Simulation summary

BaZrO3 (I4/mcm)
functional: r2SCAN meta-GGA
Ba 5p electron count per atom (filled states): 5.9
Ba 5p-band center vs. VBM (occupied states): -10.62 eV
Zr 4d electron count per atom (filled states): 1.8
Zr 4d-band center vs. VBM (occupied states): -2.70 eV
O 2p electron count per atom (filled states): 5.1
O 2p-band center vs. VBM (occupied states): -1.65 eV